Calculated properties

Within HSE06, orthorhombic Y2CoRu3P4 (space group C222) is found to have a volume of the unit cell (Z = 2) of 296.8 Å³ and a volume per atom of 14.84 Å³.
hexagonal BaCa3OCl6 (space group P63mc) was studied in r²SCAN+rVV10, where its unit-cell volume (22 atoms) equals 511.9 Å³.
orthorhombic strontium hafnate (space group Imma) was studied in PBE, where its volume of the conventional unit cell (Z = 4) equals 280.9 Å³.
monoclinic TlBiO2 (space group P2) was studied in HSE06, where its cell volume V (24 atoms) equals 549.1 Å³ and its volume per atom equals 22.88 Å³.
Within EAM (force field), cubic CoTa2 (space group Fm-3m) is found to have a cell volume V (12 atoms) of 203.3 Å³.
Within r²SCAN+D4, S3O4Br6 (space group C2) is found to have a cell volume V of 674.2 Å³ and a number of formula units Z of 2.
Within PBEsol, Ca2Mg2HfScGe4 (space group Amm2) is found to have a unit-cell volume of 411.2 Å³ and a number of formula units Z of 2.
monoclinic NaInPu2Cl8 (space group P2/m) was studied in r²SCAN+rVV10, where its cell volume (12 atoms) equals 360.6 Å³.